## C4H2Cl2N4O2 (C2/c), C vacancy defect (Vac_{C})
HSE06 results
remark: further charges may be stable
donor level (0/+) above Ev: 0.84 eV
donor level (0/+) below Ec: 2.66 eV
transition level (2−/0) above Ev: 3.47 eV
transition level (2−/0) below Ec: 0.03 eV

## uranium trisilicide (Pm-3m)
r²SCAN results
U RMS displacement per axis at 298 K: 0.056 Å
Si RMS displacement per axis at 298 K: 0.082 Å

## ScAl5N6 (P-4m2)
HSE06 results
computed bandgap: 3.84 eV

## ordered Sn0.4Ge0.6 (R3m)
PET-OMat-S (machine-learned potential) results
elastic constant C44: 25.89 GPa
ν (Hill average): 0.239
Vickers hardness (empirical model): 4.408 GPa
speed of sound (longitudinal, polycrystalline): 4.027 km s⁻¹
transverse elastic wave velocity in the polycrystal: 2.359 km s⁻¹
Debye temperature ΘD from the average sound velocity: 254.0 K